Na₂B₂O₄(OH)₄·6H₂O in P1̄, No. 2 by r2SCAN + SOC => spin splitting ΔEVB 0.00 meV, spin-splitting parameter α of the valence band 0.00 eV Å, conduction-band spin splitting 0.00 meV, linear spin-splitting coefficient of the conduction band 0.00 eV Å
C₆H₁₂N₂O₆P₂Zn₂ in P2₁/c, No. 14 by r2SCAN + SOC => spin splitting ΔEVB 0.00 meV, spin-splitting parameter α of the valence band 0.00 eV Å, conduction-band spin splitting 0.00 meV, linear spin-splitting coefficient of the conduction band 0.00 eV Å